Calculated properties

Crystal; Symmetry; Case; Method; Remark; Enthalpy of formation [eV/atom]
Ta3Nb2Al; Cmmm; -; r²SCAN; -; -0.11
Fe8GaSn5Ge2; I4/mmm; -; PBEsol; -; 0.11
Eu2YbSbO6; P21/c, #14; -; r²SCAN; -; -2.87
TaFeIr2; I-4m2, #119; -; HSE06; not the ground state; -0.50
Fe14CoZn; Cmmm, #65; -; r²SCAN; -; -0.03
Cs2Li2HfPo4; C222, #21; -; r²SCAN+rVV10; -; -0.99
Ba2AlTaO6; Fm-3m, #225; -; PBEsol; -; -3.12
Cu4Ga; I-42m, #121; -; BEEF-vdW; -; 0.19
MnCuGa2; P4/mmm, #123; -; r²SCAN; -; -0.14
WTe2I; Pmmn, #59; -; r²SCAN+rVV10; -; -0.07
Mg2YAs2; P-3m1, #164; -; r²SCAN+D3(BJ)+SOC; doubtful: it includes the strain energy of another functional's geometry; -1.06
BiCoF6; P-1, #2; -; r²SCAN+U; -; -2.33
beta-NbH; -; -; r²SCAN; -; -0.28
ordered CoSi0.75Ge0.25; Cm, #8; -; r²SCAN; -; -0.29
Ra2Cu2US5; C2/m, #12; -; r²SCAN; -; -1.65
SrNiPdSn; P-6m2, #187; -; BEEF-vdW; doubtful: it includes the strain energy of another functional's geometry; -0.48
SrLaO4; C2/m, #12; C2/m-type order, 64% pairs of dissimilar atoms; SevenNet-l3i5 (machine-learned potential); -; -2.35
NaTi2(P2O7)2; P1; -; r²SCAN+U; -; -2.75
Heusler Pd2HfGa; -; -; r²SCAN; -; -0.75
Ti2Sn3C5; R3m, #160; -; r²SCAN; -; 0.26
Hf2CN4; P-3m1, #164; -; PBEsol; -; -1.25
Pt2Si3; P63/mmc, #194; -; PBEsol; -; -0.59
Ru2Al2Ge; P-3m1, #164; -; r²SCAN; -; -0.41
In5B2Sb7; I-4m2, #119; -; PET-OMat-S (machine-learned potential); -; 0.22
Ta2Ru3Ga; Cmmm, #65; -; r²SCAN; -; -0.48
TaIrGa; P-6m2, #187; -; r²SCAN; -; -0.59
LaY3In4O12; Pm, #6; -; HSE06; -; -2.62
K2AgCuCl4; Imma, #74; -; r²SCAN+rVV10; -; -1.39
Ca2PtGaO6; R-3, #148; -; MACE-MPA-0 (machine-learned potential); -; -1.97
WRe4Al; F-43m, #216; -; MACE-MPA-0 (machine-learned potential); -; 0.25
AgMoO2(PO4); P21/c; -; r²SCAN; -; -1.91
La3Cu3In; Cmcm, #63; -; r²SCAN; -; -0.29